First-principles data

With DFT (LDA), we obtain for MnZn (space group Pm-3m) (remark: not the ground state) a volume of the unit cell (2 atoms) of 24.43 Å³.
Calculations on Lu4MnGe8 (space group Pmm2) with DFT-PBE yield a volume of the unit cell (Z = 1) of 256.1 Å³.
Calculations on TiTaSb (space group I4/mmm) with rev-vdW-DF2 yield a volume of the unit cell of 236.3 Å³ and a number of formula units Z of 4.
With r2SCAN+U, we obtain for NaMn2O4 (space group P2/m) a volume of the unit cell of 85.61 Å³ and a number of atoms in the cell of 7.
Calculations on CoF4 (space group P21/c) with PBE+U yield a volume of the unit cell of 150.1 Å³ and a number of atoms in the cell of 10.
Calculations on CaIn2S4 (space group Cccm) with PET-OMat-S (machine-learned potential) yield a volume of the unit cell of 699.5 Å³, a number of atoms in the cell of 28 and a volume per atom of 24.98 Å³.
Calculations on ordered Sn0.5Si0.5C (space group P-4m2) with DFT-PBE yield a volume of the unit cell (4 atoms) of 52.70 Å³.
With PET-OMat-S (machine-learned potential), we obtain for BaFe2HfO6 (space group P4/mmm) a volume of the unit cell (Z = 1) of 120.0 Å³ and a volume per atom of 12.00 Å³.
With r2SCAN+U, we obtain for MnFeSiO5 (space group Pnnm) a volume of the unit cell of 395.2 Å³ and a number of formula units Z of 4.
With r2SCAN+rVV10, we obtain for FeOF (space group Pmn21) a volume of the unit cell of 64.74 Å³ and a number of formula units Z of 2.
Calculations on Hf2C (space group Fd-3m) with DFT-r2SCAN yield a volume of the unit cell (Z = 16) of 790.1 Å³.
With DFT-PBEsol, we obtain for KLiBe2As2 (space group P-3m1) a volume of the unit cell of 108.6 Å³ and a number of formula units Z of 1.
Calculations on Ge4Te3S (space group R3m) with MACE-MPA-0 (machine-learned potential) yield a volume of the unit cell (hexagonal axes) of 640.1 Å³, a number of formula units Z of 3 and a volume per atom of 26.67 Å³.
With DFT-r2SCAN, we obtain for YPd4Au3O12 (space group Im-3) a volume of the unit cell (40 atoms) of 457.6 Å³.
Calculations on CuBiO2 (space group P21/m) with r2SCAN+rVV10 yield a volume of the unit cell (Z = 2) of 125.6 Å³.
Calculations on BaZnOSe (space group Cmcm) with DFT-r2SCAN yield a volume of the unit cell (16 atoms) of 334.7 Å³.